Computed values

Task: estimate the r2SCAN result for HfNbMn4 (F-43m).
Answer: interband part of Im ε(ω) at a photon energy of 3 eV 17 and interband part of Im ε(ω) at a photon energy of 5 eV 10